First-principles data

At the r²SCAN level, NaAlO2 (sodium aluminate) (No. 61) shows a conventional cell volume (64 atoms) of 768.0 Å³ and a volume per atom of 12.00 Å³.
According to vdW-DF3-opt1, Zr2MoPd (No. 123) has a unit cell volume (Z = 1) of 72.45 Å³.
According to HSE, Na2HfTeO6 (No. 148) has a conventional cell volume (hexagonal axes) of 356.0 Å³ and a number of atoms in the cell of 30.
At the GGA-PBE level, Li4SeS (P4/mmm) shows a volume of the unit cell of 100.3 Å³ and a number of formula units Z of 1.
At the r²SCAN level, Ho3Co2Al5 (No. 127) shows a volume of the conventional unit cell of 363.0 Å³ and a number of atoms in the cell of 20.
At the GGA-PBE level, ZrTiN2 (P-6m2) shows a volume of the conventional unit cell of 43.38 Å³ and a number of formula units Z of 1.
According to PET-OMat-S (machine-learned potential), Pb2SeTe (I41/amd) has a unit cell volume (16 atoms) of 524.5 Å³.
According to r²SCAN, K3Na3HgF8 (No. 166) has a unit cell volume (hexagonal axes) of 738.5 Å³, a number of formula units Z of 3 and a volume per atom of 16.41 Å³.
At the WC level, Cs3Bi (P63/mmc) shows a cell volume of 394.8 Å³ and a number of atoms in the cell of 8.
At the rev-vdW-DF2 level, LaRhSi3 (I4mm) shows a unit cell volume (10 atoms) of 182.9 Å³.
According to r²SCAN, Mn2RuBe3 (No. 164) has a volume of the unit cell (Z = 1) of 63.72 Å³.
According to GGA-PBEsol, ZrNb3N4 (No. 139) has a unit cell volume (Z = 2) of 172.9 Å³.
According to OFR2, CaYAgGa (No. 216) has a volume of the conventional unit cell (Z = 4) of 368.4 Å³.
According to r2SCAN+U, MgMn3CrO8 (No. 12) has a cell volume V of 277.4 Å³ and a number of formula units Z of 2.
At the PET-OMAD-S (machine-learned potential) level, WTeO6 (No. 14) shows a unit-cell volume (16 atoms) of 202.5 Å³.
At the MACE-MPA-0 (machine-learned potential) level, ScZrRuZn (No. 216) shows a unit cell volume (Z = 4) of 283.4 Å³.
At the r²SCAN level, Y5B (No. 166) shows a volume of the conventional unit cell (hexagonal axes, Z = 3) of 527.8 Å³ and a volume per atom of 29.32 Å³.
According to r²SCAN, Mo4Cr5 (I4/mmm) has a unit cell volume (Z = 2) of 254.7 Å³.
At the r²SCAN level, Li2SrZn2Ge2 (No. 166) shows a unit cell volume (hexagonal axes, Z = 3) of 407.2 Å³.
At the r2SCAN+rVV10 level, KBrF (No. 139) shows a unit-cell volume of 277.3 Å³, a number of formula units Z of 4 and a volume per atom of 23.11 Å³.
According to GGA-PBE, HfWN2 (No. 187) has a cell volume of 43.82 Å³, a number of atoms in the cell of 4 and a volume per atom of 10.95 Å³.
At the r2SCAN+rVV10 level, MnNb2S4 (C2) shows a unit-cell volume of 1064 Å³ and a number of formula units Z of 8.
According to r2SCAN+rVV10, SrNiPt3S5O3 (No. 8) has a volume of the unit cell (Z = 2) of 510.8 Å³.
At the r²SCAN level, chalcopyrite CaGeN2 shows a unit-cell volume (16 atoms) of 210.6 Å³.